N12 predicts that HgCuAgGeSe4 [I-4] has a unit cell volume of 394.1 Å³, a number of formula units Z of 2 and a volume per atom of 24.63 Å³.
PET-OMat-S (machine-learned potential) predicts that AlAgTi2 [I4/mmm] has a unit cell volume of 133.9 Å³, a number of atoms in the cell of 8 and a volume per atom of 16.74 Å³.
r2SCAN+rVV10 gives Cu2SiO6Se [P1] a unit cell volume of 1003 Å³, a number of formula units Z of 8 and a volume per atom of 12.54 Å³.
PBE+U predicts that Cs4CdMn3F12 [R-3m] has a unit cell volume (hexagonal axes) of 1135 Å³ and a number of formula units Z of 3.
r2SCAN meta-GGA predicts that TiAsSe [Immm] has a unit cell volume (12 atoms) of 216.5 Å³.
DFT (PBE) predicts that Ni4SmAs12 [Im-3] has a unit cell volume (Z = 2) of 614.7 Å³.
DFT (PBE) predicts that tetragonal Pb2CsBr5 has a unit cell volume (32 atoms) of 1190 Å³.
rigid-ion Morse (force field) predicts that SnSiO4 [I41md] has a unit cell volume of 245.0 Å³ and a number of formula units Z of 4.
r2SCAN meta-GGA gives Mo3NbN4 [P-3m1] a unit cell volume of 81.61 Å³, a number of formula units Z of 1 and a volume per atom of 10.20 Å³.
DFT (PBEsol) gives fcc Pd a unit cell volume of 58.27 Å³ and a number of atoms in the cell of 4.
r2SCAN meta-GGA predicts that ZrSi6 [Cmcm] has a unit cell volume of 2678 Å³ and a number of atoms in the cell of 140.
MACE-MPA-0 (machine-learned potential) gives La4N2Se3 [Pnnm] a unit cell volume of 475.4 Å³ and a number of formula units Z of 2.
SCAN predicts that ordered In0.5Ga0.25Al0.25As [P-4m2] has a unit cell volume of 202.8 Å³ and a number of atoms in the cell of 8.
r2SCAN meta-GGA predicts that Zr2Mo [C2/m] has a unit cell volume (Z = 2) of 122.8 Å³.
DFT (PBE) predicts that HfHo2O4Br2 [Ccce] has a unit cell volume of 687.2 Å³, a number of formula units Z of 4 and a volume per atom of 19.09 Å³.
r2SCAN meta-GGA gives TlH2F3 [C2/c] a unit cell volume (Z = 4) of 310.1 Å³.
PET-OMat-S (machine-learned potential) predicts that InCoFe2 [P4/mmm] has a unit cell volume (Z = 1) of 54.58 Å³.
r2SCAN meta-GGA gives Sr4Bi2O9 [P21/c] a unit cell volume (60 atoms) of 925.2 Å³ and a volume per atom of 15.42 Å³.
r2SCAN+rVV10 gives Dy3NTe3 [P21/c] a unit cell volume (28 atoms) of 778.4 Å³ and a volume per atom of 27.80 Å³.
DFT (PBEsol) predicts that CuIn2PS2 [I-4m2] has a unit cell volume (Z = 2) of 267.4 Å³.
SevenNet-l3i5 (machine-learned potential) gives ZnPtHfMg [F-43m] a unit cell volume of 276.5 Å³ and a number of formula units Z of 4.
DFT (PBE) gives TiHfGe2 [P-6m2] a unit cell volume of 72.10 Å³ and a number of formula units Z of 1.
BEEF-vdW predicts that Pb2K2S3 [C2/m] has a unit cell volume (Z = 2) of 486.2 Å³.
vdW-DF-cx gives Au2GeTe3 [Cmc21] (remark: doubtful: the cells may differ in a second way, such as a distortion that only some of them made, so their differences needn't come from the stated change) a unit cell volume (Z = 4) of 753.0 Å³.